Calculated properties

## intermetallic ScZrNi₂ (No. 38)
HSE results
calculated band gap: 0.00 eV

## intermetallic MgFeRh₄Ga₂ (No. 123)
r²SCAN results
calculated band gap: 0.00 eV

## intermetallic PuRh₃ (No. 221), (111) surface, 6.8 Å slab
rev-vdW-DF2 results
calculated band gap: 0.00 eV
measured: bulk PuRh3 (AuCu3 type, Pm-3m): band gap = 0 eV (metallic, no gap)

## MgB₂SiO₆ (No. 148)
r2SCAN50 results
calculated band gap: 11.61 eV

## intermetallic Co₂AuCu₂In (No. 156)
r²SCAN results
calculated band gap: 0.00 eV

## intermetallic YMgRh (No. 62)
r²SCAN results
calculated band gap: 0.00 eV

## Na3(HSO4)(SO4) (P21/c)
HSE results
calculated band gap: 7.18 eV

## chalcopyrite MgGeSb₂
r²SCAN results
calculated band gap: 0.66 eV

## intermetallic LiBaBi (No. 187)
GW (G0W0 from PBE) results
calculated band gap: 0.78 eV

## La3Ga2 (I4/mmm), -3% biaxial strain in the (001) plane
r²SCAN results
calculated band gap: 0.00 eV

## CdPo (No. 216)
HSE06+D3 results
calculated band gap: 0.27 eV

## Sc2In4O9 (P-3c1)
HSE results
calculated band gap: 4.01 eV

## lanthanum indium oxide La₄In₂O (No. 139), (100) surface, 9.8 Å slab
HSE results
calculated band gap: 0.00 eV

## intermetallic YZn₃ (No. 62), (001) surface, 5.0 Å slab
GGA-PBEsol results
calculated band gap: 0.00 eV

## LiPO₃NH₃ (No. 146)
r²SCAN results
calculated band gap: 5.78 eV

## C₁₂H₁₂S₄ (No. 14), P = 2 GPa
optB88-vdW results
calculated band gap: 1.22 eV